When Fe90Zr10 (amorphous, includes extra magnetic contribution) is measured, the Sommerfeld coefficient is 25 ×10⁻⁴ k_B/K per atom. When Mo51.6Ru34.4B14 (amorphous, metallic glass) is measured, the Sommerfeld coefficient is 4.1 ×10⁻⁴ k_B/K per atom. When Mg33.5Zn40Ga26.5 (Frank-Kasper-type quasicrystal) is measured, the Sommerfeld coefficient is 1.1 ×10⁻⁴ k_B/K per atom. Researchers measured Zr75Rh25 (amorphous, metallic glass) and found that its Sommerfeld coefficient is 6.5 ×10⁻⁴ k_B/K per atom. Researchers measured Al64.5Cu20Ru15Si0.5 (icosahedral quasicrystal) and found that its Sommerfeld coefficient is 0.32 ×10⁻⁴ k_B/K per atom. Researchers measured Al68Cu17Ru15 (icosahedral quasicrystal, Mackay-type) and found that its Sommerfeld coefficient is 0.28 ×10⁻⁴ k_B/K per atom.